## Pd2SiS4 (space group P4/nmm, tetragonal)
r²SCAN+rVV10 results
total magnetic moment: 0.00 μB/formula unit

## SrMn2As2 (space group I4/mmm, tetragonal)
r²SCANh results
total magnetic moment: 0.00 μB/formula unit

## GeSiTe3 (space group P-31m)
vdW-DF-cx results
total magnetic moment: 0.00 μB/formula unit

## CuC2N2O2 (space group P-1, triclinic)
HSE06+D3(BJ) results
remark: not the ground state
total magnetic moment: 1.00 μB/formula unit

## Ba3Ag2Zn2Sb4 (space group P-3m1)
r²SCAN+rVV10 results
total magnetic moment: 0.00 μB/formula unit

## CaLu2Te4 (space group P2/c)
r²SCAN+rVV10 results
total magnetic moment: 0.00 μB/formula unit

## Li5Fe7O3F13 (space group P1, triclinic)
r²SCAN+U results
remark: the magnetic order is undecided
total magnetic moment: 12.00 μB/formula unit

## ZrCoNiAl (space group F-43m)
DFT (PBE) results
total magnetic moment: 0.00 μB/formula unit

## ReO2F2 (space group P4/mmm, tetragonal)
r²SCAN+rVV10 results
remark: the magnetic order is undecided
total magnetic moment: 0.69 μB/formula unit

## Sc7TiN8 (space group Fm-3m, cubic)
r2SCAN meta-GGA results
total magnetic moment: 0.00 μB/formula unit

## NbV6Ru6B8 (space group P6/m)
DFT (PBE) results
total magnetic moment: 0.00 μB/formula unit

## Co2B (space group I4/mcm)
HSE06 hybrid DFT results
total magnetic moment: 2.92 μB/formula unit

## ε-iron monosilicide (space group P2_13, cubic)
optB88-vdW results
total magnetic moment: 0.00 μB/formula unit

## CoIrSb6 (space group C2/m, monoclinic)
r2SCAN meta-GGA results
total magnetic moment: 0.00 μB/formula unit

## Pd2Ni12CuAg (space group Cmmm, orthorhombic)
r2SCAN meta-GGA results
remark: doubtful: two programs disagree under PBEsol; another spin order may be lower
total magnetic moment: 9.09 μB/formula unit

## PbTiO4 (space group I4_1/a, tetragonal)
r²SCAN+rVV10 results
total magnetic moment: 0.00 μB/formula unit

## beta-mercury(II) iodate
HSE06+D3 results
total magnetic moment: 0.00 μB/formula unit

## Fe4O5 (space group Cmcm)
vdW-DF2 results
remark: in its own antiferromagnetic order
total magnetic moment: 0.00 μB/formula unit

## Ir2CuB2 (space group C2, monoclinic)
r2SCAN meta-GGA results
total magnetic moment: 0.00 μB/formula unit

## CrSbS2 (space group C2/m, monoclinic)
DFT (PBEsol) results
remark: doubtful: it relaxed to a cell whose proportions differ from the given one's by over 8%
total magnetic moment: 0.00 μB/formula unit

## Bi11PtTa3MoO28 (space group P1, triclinic)
r2SCAN meta-GGA results
total magnetic moment: 0.00 μB/formula unit

## CsLaCd2Te2S2 (space group R-3m, rhombohedral)
r²SCAN+rVV10 results
total magnetic moment: 0.00 μB/formula unit

## VMnFe4 (space group P-6m2, hexagonal)
DFT (PBE) results
remark: doubtful; another spin order may be lower
total magnetic moment: 7.19 μB/formula unit

## ThGa2 (space group I4_1/amd, tetragonal)
DFT (PBE) results
total magnetic moment: 0.00 μB/formula unit